DFT results

[r2SCAN] La2 N1 Sb1 [P2_1/m]: volume of the unit cell = 217.3 Å³, number of atoms in the cell = 8